Calculated properties

| compound | symmetry | functional | result | lab value |
|---|---|---|---|---|
| monoclinic GdAtBr$_{2}$ | C2/m | r2SCAN+rVV10 | DOS effective mass m$_{d}$* of the conduction band 46 mₑ; effective density of states for electrons at T = 300 K 7.8e+21 cm^-3; CB1–CB2 separation within the CBM spin channel 0.02 eV; hole effective mass 1.7 mₑ; effective mass of holes within the layers 2.1 mₑ; valence-band density-of-states effective mass 2.1 mₑ | - |
| monoclinic Ti$_{2}$TaO$_{6}$ | C2/m | r2SCAN+U | DOS effective mass m$_{d}$* of the conduction band 2.4 mₑ; effective density of states for electrons at T = 300 K 9e+19 cm^-3; CB1–CB2 separation within the CBM spin channel 0.27 eV; hole effective mass 4.5 mₑ; valence-band density-of-states effective mass 7.8 mₑ; effective density of states for holes at T = 300 K 5.5e+20 cm^-3 | - |
| monoclinic Mg$_{2}$FeWO$_{6}$ | P2$_{1}$/c | r2SCAN+U | DOS effective mass m$_{d}$* of the conduction band 3.0 mₑ; effective density of states for electrons at T = 300 K 1.3e+20 cm^-3; CB1–CB2 separation within the CBM spin channel 0.03 eV; hole effective mass 37 mₑ; valence-band density-of-states effective mass 20 mₑ; effective density of states for holes at T = 300 K 2.2e+21 cm^-3 | - |
| monoclinic C$_{10}$H$_{6}$N$_{2}$O$_{4}$Se$_{2}$ | P2$_{1}$/c | r2SCAN+rVV10 | DOS effective mass m$_{d}$* of the conduction band 11 mₑ; effective density of states for electrons at T = 300 K 8.6e+20 cm^-3; gap to the next-higher conduction band 0.00 eV; hole effective mass 10 mₑ; valence-band density-of-states effective mass 15 mₑ; effective density of states for holes at T = 300 K 1.4e+21 cm^-3 | - |
| triclinic C$_{9}$H$_{12}$O$_{8}$Zn | P$\bar{1}$ | r2SCAN+rVV10 | DOS effective mass m$_{d}$* of the conduction band 4.3 mₑ; effective density of states for electrons at T = 300 K 2.2e+20 cm^-3; gap to the next-higher conduction band 0.57 eV; hole effective mass 30 mₑ; valence-band density-of-states effective mass 12 mₑ; effective density of states for holes at T = 300 K 1.1e+21 cm^-3 | - |
| LiTlNpF6 | P-31c, no. 163 | r²SCAN | DOS effective mass m$_{d}$* of the conduction band 36 mₑ; effective density of states for electrons at T = 300 K 5.3e+21 cm^-3; CB1–CB2 separation within the CBM spin channel 0.00 eV; valence-band density-of-states effective mass 34 mₑ; effective density of states for holes at T = 300 K 4.9e+21 cm^-3; E(VB) − E(VB−1) in the spin channel of the valence-band maximum 0.00 eV | - |
| monoclinic BaF$_{4}$ | P2$_{1}$/m | r²SCAN | DOS effective mass m$_{d}$* of the conduction band 29 mₑ; effective density of states for electrons at T = 300 K 3.9e+21 cm^-3; gap to the next-higher conduction band 0.00 eV; hole effective mass 1.1 mₑ; valence-band density-of-states effective mass 13 mₑ; effective density of states for holes at T = 300 K 1.1e+21 cm^-3 | - |
| LiTiO(PO4) | P-1 | r²SCAN | DOS effective mass m$_{d}$* of the conduction band 8.0 mₑ; effective density of states for electrons at T = 300 K 5.6e+20 cm^-3; gap to the next-higher conduction band 0.00 eV; hole effective mass 5.9 mₑ; valence-band density-of-states effective mass 9.3 mₑ; effective density of states for holes at T = 300 K 7.1e+20 cm^-3 | - |
| tetragonal BaFe$_{2}$CmO$_{5}$ | P4/mmm | r2SCAN+U | DOS effective mass m$_{d}$* of the conduction band 8.2 mₑ; effective density of states for electrons at T = 300 K 5.9e+20 cm^-3; CB1–CB2 separation within the CBM spin channel 0.46 eV; hole effective mass 1.7 mₑ; valence-band density-of-states effective mass 4.5 mₑ; effective density of states for holes at T = 300 K 2.4e+20 cm^-3 | - |
| trigonal NaPbAlF$_{6}$ | P$\bar{3}$1c | r²SCAN | DOS effective mass m$_{d}$* of the conduction band 0.81 mₑ; effective density of states for electrons at T = 300 K 1.8e+19 cm^-3; gap to the next-higher conduction band 1.05 eV; hole effective mass 1.5 mₑ; valence-band density-of-states effective mass 2.2 mₑ; effective density of states for holes at T = 300 K 8.3e+19 cm^-3 | - |
| Rb3Ac2US6 | C2/m, no. 12 | r2SCAN+rVV10 | DOS effective mass m$_{d}$* of the conduction band 0.72 mₑ; effective density of states for electrons at T = 300 K 1.5e+19 cm^-3; CB1–CB2 separation within the CBM spin channel 0.33 eV; absolute energy difference between the majority- and minority-spin conduction band edges 0.14 eV; hole effective mass 39 mₑ; valence-band density-of-states effective mass 16 mₑ | - |
| monoclinic NaLu(CO$_{3}$)$_{2}$ | C2/c | r²SCAN | DOS effective mass m$_{d}$* of the conduction band 2.2 mₑ; effective density of states for electrons at T = 300 K 8.5e+19 cm^-3; gap to the next-higher conduction band 0.37 eV; hole effective mass 7.7 mₑ; valence-band density-of-states effective mass 14 mₑ; effective density of states for holes at T = 300 K 1.3e+21 cm^-3 | - |
| monoclinic YO(OH) | - | r²SCAN | DOS effective mass m$_{d}$* of the conduction band 0.51 mₑ; effective density of states for electrons at T = 300 K 9.2e+18 cm^-3; gap to the next-higher conduction band 0.38 eV; hole effective mass 1.7 mₑ; valence-band density-of-states effective mass 2.4 mₑ; effective density of states for holes at T = 300 K 9.6e+19 cm^-3 | - |
| monoclinic InIrSe$_{3}$ | C2/m | r2SCAN+rVV10 | DOS effective mass m$_{d}$* of the conduction band 1.4 mₑ; effective density of states for electrons at T = 300 K 4.1e+19 cm^-3; gap to the next-higher conduction band 0.81 eV; hole effective mass 0.68 mₑ; valence-band density-of-states effective mass 1.1 mₑ; effective density of states for holes at T = 300 K 3.1e+19 cm^-3 | - |
| monoclinic Tl$_{2}$YNpSe$_{4}$ | P2/m | r2SCAN+rVV10 | DOS effective mass m$_{d}$* of the conduction band 1.8 mₑ; effective density of states for electrons at T = 300 K 5.8e+19 cm^-3; CB1–CB2 separation within the CBM spin channel 0.01 eV; hole effective mass 0.79 mₑ; valence-band density-of-states effective mass 3.6 mₑ; effective density of states for holes at T = 300 K 1.7e+20 cm^-3 | - |
| cubic Cs$_{2}$NaGdI$_{6}$ | Fm$\bar{3}$m | r2SCAN+rVV10 | DOS effective mass m$_{d}$* of the conduction band 26 mₑ; effective density of states for electrons at T = 300 K 3.3e+21 cm^-3; CB1–CB2 separation within the CBM spin channel 0.04 eV; absolute energy difference between the majority- and minority-spin conduction band edges 0.71 eV; hole effective mass 1.3 mₑ; valence-band density-of-states effective mass 4.9 mₑ | - |
| monoclinic La$_{2}$ScCrS$_{6}$ | P2$_{1}$/c | r²SCAN | DOS effective mass m$_{d}$* of the conduction band 1.4 mₑ; effective density of states for electrons at T = 300 K 4.4e+19 cm^-3; CB1–CB2 separation within the CBM spin channel 0.12 eV; hole effective mass 0.77 mₑ; valence-band density-of-states effective mass 0.94 mₑ; effective density of states for holes at T = 300 K 2.3e+19 cm^-3 | - |
| triclinic C$_{16}$H$_{14}$BrCuN$_{2}$O | P$\bar{1}$ | r2SCAN+rVV10 | DOS effective mass m$_{d}$* of the conduction band 4.9 mₑ; effective density of states for electrons at T = 300 K 2.7e+20 cm^-3; gap to the next-higher conduction band 0.07 eV; valence-band density-of-states effective mass 18 mₑ; effective density of states for holes at T = 300 K 1.9e+21 cm^-3; ΔE(VB1–VB2) 0.48 eV | - |
| trigonal ZnS | P3m1 | r²SCAN | DOS effective mass m$_{d}$* of the conduction band 0.20 mₑ; effective density of states for electrons at T = 300 K 2.2e+18 cm^-3; gap to the next-higher conduction band 0.01 eV; hole effective mass 1.3 mₑ; valence-band density-of-states effective mass 1.9 mₑ; effective density of states for holes at T = 300 K 6.5e+19 cm^-3 | ZnS (phase not stated): hole mass = 0.58 m_e |
| Cs3Pb2Cl4F3 | Imm2 | r2SCAN+rVV10 | DOS effective mass m$_{d}$* of the conduction band 4.7 mₑ; effective density of states for electrons at T = 300 K 2.5e+20 cm^-3; gap to the next-higher conduction band 0.00 eV; hole effective mass 0.68 mₑ; valence-band density-of-states effective mass 1.3 mₑ; effective density of states for holes at T = 300 K 3.8e+19 cm^-3 | - |
| Rb2VBr6 | Immm | r2SCAN+U+rVV10 | DOS effective mass m$_{d}$* of the conduction band 1.2 mₑ; effective density of states for electrons at T = 300 K 3.2e+19 cm^-3; CB1–CB2 separation within the CBM spin channel 0.15 eV; absolute energy difference between the majority- and minority-spin conduction band edges 0.96 eV; hole effective mass 1.4 mₑ; valence-band density-of-states effective mass 2.8 mₑ | - |
| orthorhombic KBe$_{2}$B$_{2}$O$_{4}$(BO$_{3}$) | Pmn2$_{1}$ | r²SCAN | DOS effective mass m$_{d}$* of the conduction band 0.66 mₑ; effective density of states for electrons at T = 300 K 1.3e+19 cm^-3; gap to the next-higher conduction band 0.10 eV; hole effective mass 29 mₑ; valence-band density-of-states effective mass 25 mₑ; effective density of states for holes at T = 300 K 3.1e+21 cm^-3 | - |
| NaBa4F10 | C2/m | r²SCAN | DOS effective mass m$_{d}$* of the conduction band 2.6 mₑ; effective density of states for electrons at T = 300 K 1.1e+20 cm^-3; hole effective mass 15 mₑ; valence-band density-of-states effective mass 31 mₑ; effective density of states for holes at T = 300 K 4.2e+21 cm^-3; E(VB) − E(VB−1) in the spin channel of the valence-band maximum 0.00 eV | - |
| trigonal AgBiNiF$_{6}$ | P$\bar{3}$1c | r2SCAN+U | DOS effective mass m$_{d}$* of the conduction band 1.5 mₑ; effective density of states for electrons at T = 300 K 4.8e+19 cm^-3; CB1–CB2 separation within the CBM spin channel 0.39 eV; hole effective mass 39 mₑ; valence-band density-of-states effective mass 31 mₑ; effective density of states for holes at T = 300 K 4.4e+21 cm^-3 | - |